r2SCAN predicts that Pd12Ag3Sb (P4/mmm) has a Sb-site Vzz of -3.55 ×10²¹ V/m², a Sb-site field-gradient asymmetry parameter of 0.00, a modulus of the antimony nuclear quadrupole coupling e²Qq/h of 46.6 MHz and a highest-frequency Sb NQR line of 14.0 MHz.
r²SCAN+U gives FeTa3(PO4)6 (R3) a Fe-site Vzz of 0.45 ×10²¹ V/m² and a Fe-site field-gradient asymmetry parameter of 0.00.
r2SCAN gives Ti2Cu (I4/mmm) a Ti-site Vzz of -0.16 ×10²¹ V/m², a Ti-site field-gradient asymmetry parameter of 0.00, a modulus of the titanium nuclear quadrupole coupling e²Qq/h of 0.984 MHz, a highest-frequency Ti NQR line of 0.211 MHz, a Cu-site Vzz of -3.98 ×10²¹ V/m² and a Cu-site field-gradient asymmetry parameter of 0.00.
r2SCAN predicts that KCaCoH6 (F-43m) has a K-site Vzz of 0.00 ×10²¹ V/m², a Ca-site Vzz of 0.00 ×10²¹ V/m², a Co-site Vzz of 0.00 ×10²¹ V/m², a H-site Vzz of 0.98 ×10²¹ V/m², a H-site field-gradient asymmetry parameter of 0.04 and a modulus of the hydrogen nuclear quadrupole coupling e²Qq/h of 0.067 MHz.
r2SCAN gives Au4InSn3 (P2/c) an In-site Vzz of 2.15 ×10²¹ V/m², an In-site field-gradient asymmetry parameter of 0.77, a modulus of the indium nuclear quadrupole coupling e²Qq/h of 40.1 MHz and a highest-frequency In NQR line of 6.35 MHz.
r2SCAN gives Gd2WO6 (P212121) a W-site Vzz of 14.3 ×10²¹ V/m² and a W-site field-gradient asymmetry parameter of 0.63.
r²SCAN+rVV10 predicts that Ba6Po5Se (C2/m) has a Se-site Vzz of 0.24 ×10²¹ V/m² and a Se-site field-gradient asymmetry parameter of 0.01.
r2SCAN predicts that BaPd2GeAs (I4/mmm) has a Ba-site Vzz of -0.01 ×10²¹ V/m², a Ge-site Vzz of -10.1 ×10²¹ V/m², a Ge-site field-gradient asymmetry parameter of 0.00, a modulus of the germanium nuclear quadrupole coupling e²Qq/h of 47.9 MHz, a highest-frequency Ge NQR line of 7.98 MHz and an As-site Vzz of 11.5 ×10²¹ V/m².
r²SCAN+rVV10 predicts that FrK2Ag3As2 (R-3m) has a Fr-site Vzz of -8.11 ×10²¹ V/m², a Fr-site field-gradient asymmetry parameter of 0.00, a K-site Vzz of 0.83 ×10²¹ V/m², a K-site field-gradient asymmetry parameter of 0.00, a modulus of the potassium nuclear quadrupole coupling e²Qq/h of 1.22 MHz and a highest-frequency K NQR line of 0.608 MHz.
r²SCAN+rVV10 predicts that CdAu2Br8 (C2/c) has a Cd-site Vzz of 0.94 ×10²¹ V/m² and a Cd-site field-gradient asymmetry parameter of 0.31.
r2SCAN predicts that Cs4NaAu3 (Pmm2) has a Na-site Vzz of 0.88 ×10²¹ V/m², a Na-site field-gradient asymmetry parameter of 0.77, a modulus of the sodium nuclear quadrupole coupling e²Qq/h of 2.21 MHz and a highest-frequency Na NQR line of 1.21 MHz.
r2SCAN gives SrCu2Zn (Pmmn) a Sr-site Vzz of -5.97 ×10²¹ V/m², a Sr-site field-gradient asymmetry parameter of 0.23, a modulus of the strontium nuclear quadrupole coupling e²Qq/h of 44.1 MHz, a highest-frequency Sr NQR line of 7.31 MHz, a Cu-site Vzz of 5.76 ×10²¹ V/m² and a Cu-site field-gradient asymmetry parameter of 0.17.
r2SCAN gives Sr2CaIrO6 (I4/m) a Sr-site Vzz of -7.39 ×10²¹ V/m², a Sr-site field-gradient asymmetry parameter of 0.00, a modulus of the strontium nuclear quadrupole coupling e²Qq/h of 54.5 MHz, a highest-frequency Sr NQR line of 9.08 MHz, a Ca-site Vzz of -0.079 ×10²¹ V/m² and a Ca-site field-gradient asymmetry parameter of 0.00.
r2SCAN gives Sc6RhGa5 (Cmmm) a Rh-site Vzz of -2.76 ×10²¹ V/m² and a Rh-site field-gradient asymmetry parameter of 0.45.
r2SCAN predicts that SrYPd2In4 (Amm2) has a Sr-site Vzz of 4.01 ×10²¹ V/m², a Sr-site field-gradient asymmetry parameter of 0.55, a modulus of the strontium nuclear quadrupole coupling e²Qq/h of 29.6 MHz, a highest-frequency Sr NQR line of 4.81 MHz, an Y-site Vzz of 6.97 ×10²¹ V/m² and an Y-site field-gradient asymmetry parameter of 0.76.
r2SCAN gives Pd4GaAl3 (R-3m) a Ga-site Vzz of 0.24 ×10²¹ V/m², a Ga-site field-gradient asymmetry parameter of 0.00, a modulus of the gallium nuclear quadrupole coupling e²Qq/h of 0.989 MHz and a highest-frequency Ga NQR line of 0.495 MHz.